Task: estimate the r²SCAN+U result for monoclinic CuCd(SeO3)2 [P21/c, monoclinic].
Answer: ΔE_f -1.05 eV per atom